First-principles data

According to rev-vdW-DF2, ordered NbSe₄I₀.₅Cl₀.₅ [P1] has a unit cell volume of 305.1 Å³ and a number of atoms in the cell of 12.
According to MACE-MPA-0 (machine-learned potential), rock-salt ScS [Fm-3m] has a unit cell volume of 140.9 Å³ and a number of atoms in the cell of 8.
According to DFT-r2SCAN, IrSc₂Lu₄O₁₂ [P1] has a unit cell volume of 233.2 Å³ and a number of formula units Z of 1.
According to r²SCAN+rVV10, BiK₃Te₃ [P2₁3] has a unit cell volume of 1084 Å³ and a number of atoms in the cell of 28.
According to DFT-PBE, Mo₃W₂ [C2/m] has a unit cell volume of 159.1 Å³ and a number of formula units Z of 2.
At the DFT (LDA) level, SnNiSrH [P4/nmm] shows a unit cell volume of 144.7 Å³ and a number of atoms in the cell of 8.
According to DFT-HSE06, Co2RuSn [Fm-3m] has a unit cell volume of 230.4 Å³ and a number of atoms in the cell of 16.
According to DFT-PBEsol, Li₆AsSb [P-6m2] has a unit cell volume of 140.1 Å³ and a number of formula units Z of 1.
At the DFT-r2SCAN level, L12 Pt₃Ti shows a unit cell volume of 60.27 Å³ and a number of formula units Z of 1.
At the DFT-HSE06 level, Aurivillius-phase strontium bismuth niobate [Cmc2₁] shows a unit cell volume of 785.7 Å³, a number of formula units Z of 4 and a volume per atom of 14.03 Å³.
At the DFT-r2SCAN level, Ba3La2(CO3)5F2 [C2/m] shows a unit cell volume (Z = 4) of 1452 Å³ and a volume per atom of 13.44 Å³.
At the PET-MAD-S 1.6 (machine-learned potential) level, MgSrSi [P-6m2] shows a unit cell volume of 83.82 Å³, a number of formula units Z of 1 and a volume per atom of 27.94 Å³.
At the SevenNet-0 (machine-learned potential) level, Sn₂Pd₂Mg [P4/nmm] shows a unit cell volume of 213.2 Å³ and a number of formula units Z of 2.
According to DFT-PBEsol, CdCu₂O₄ [I4₁/a] has a unit cell volume (Z = 4) of 297.6 Å³.
According to DFT-PBE, Ta₂Sn₂Pb₄O₁₃ [Imm2] has a unit cell volume (Z = 2) of 618.0 Å³.
According to DFT-r2SCAN, ordered CsNi₂Se₁.₅S₀.₅ [Amm2] has a unit cell volume (20 atoms) of 446.0 Å³.
According to DFT-PBE, SnIn₂Au [P-6m2] has a unit cell volume of 102.8 Å³, a number of atoms in the cell of 4 and a volume per atom of 25.70 Å³.
According to DFT-r2SCAN, In₂GaN₃ [P3m1] has a unit cell volume of 170.2 Å³, a number of formula units Z of 2 and a volume per atom of 14.18 Å³.
At the r²SCAN+D3(BJ) level, C₅H₄N₂O₃Se₂ [P-1] shows a unit cell volume (32 atoms) of 372.6 Å³.
According to rev-vdW-DF2, Si (silicon) [Cmcm] has a unit cell volume of 64.51 Å³ and a number of atoms in the cell of 4.
At the SevenNet-0 (machine-learned potential) level, Cu3Al [Pmmn] shows a unit cell volume (8 atoms) of 99.32 Å³.
According to DFT-PBEsol, In2Al2NP3 [Pmm2] has a unit cell volume of 158.2 Å³ and a number of atoms in the cell of 8.
According to mBEEF, PdCuIr₂ [F222] has a unit cell volume (16 atoms) of 212.0 Å³ and a volume per atom of 13.25 Å³.
At the DFT-PBEsol level, BaAg2O2 [I41/amd] shows a unit cell volume of 363.5 Å³ and a number of formula units Z of 4.